According to r²SCAN+rVV10 shifted to the HSE06 gap, TlNp2Br6 (C2/m) has a refractive index at long wavelengths of 2.11, an electronic permittivity of 4.47, a refractive index at 589 nm of 2.06, a birefringence at long wavelengths of 0.190, a birefringence at 589 nm of 0.198 and an onset of direct absorption at 1 per μm of 1.12 eV.
At the r²SCAN+rVV10 level, a-Sb–Se (18 at.% Sb and 82 at.% Se) shows a density of 4.658 g/cm³, a Young's modulus of 15.221 GPa and a mean bond length of 2.503 Å.
According to r²SCAN, Pd9ZnSb2 (P4/mmm) has an energy of formation of -0.4 eV per atom.
At the r²SCAN level, NiRhCu6 (P4/mmm) shows a plasma frequency of 5.10 eV, a rms Fermi velocity of 4.04 ×10⁵ m/s, a resistivity times mean free path of 8.54 ×10⁻¹⁶ Ω m², a lowest plasma frequency of 5.06 eV, a highest plasma frequency of 5.20 eV and a resistivity times mean free path along best axis of 8.10 ×10⁻¹⁶ Ω m².